Computed values

FePd$_3$Al$_4$ (P4/mmm) was studied in DFT (r2SCAN), where its unit cell volume equals 109.2 Å³ and its number of atoms in the cell equals 8.